First-principles data

According to r2SCAN+D3(BJ), C4N5S3 (space group P-1) (at 3 GPa) has a DOS within ~0.4 eV of EF of 0.153 states/eV per atom.